Calculated properties

Compound & Space group & Theory & Result \\
\hline
orthorhombic Sc$_{2}$GaN$_{3}$ & Cmcm, No. 63 & HISS+SOC & unit-cell volume 254.9 Å³; number of formula units Z 4; volume per atom 10.62 Å³ \\
CuPb$_{2}$TeO$_{6}$ & I4/m & PBEsol & cell volume (20 atoms) 257.7 Å³; volume per atom 12.88 Å³ \\
tetragonal Sr$_{2}$HfPbSe$_{6}$ & P4mm, No. 99 & PBEsol & volume of the conventional unit cell (Z = 1) 298.6 Å³; volume per atom 29.86 Å³ \\
cubic In$_{2}$GaO$_{4}$ & Fd$\bar{3}$m, No. 227 & r2SCAN+rVV10 & cell volume V 720.2 Å³; number of formula units Z 8 \\
AgPbF6 & P-1 & PBE & cell volume V 142.2 Å³; number of atoms in the cell 8; volume per atom 17.77 Å³ \\
monoclinic CaTlInBr$_{4}$ & Cm, No. 8 & SevenNet-l3i5 (machine-learned potential) & cell volume V 519.8 Å³; number of formula units Z 2 \\
tetragonal Cu$_{3}$In$_{2}$GaSe$_{6}$ & P$\bar{4}$m2, No. 115 & PBEsol & unit cell volume (12 atoms) 279.1 Å³; volume per atom 23.26 Å³ \\
Na2Mg2WO6 & C2/m & r²SCAN & unit cell volume (22 atoms) 257.2 Å³ \\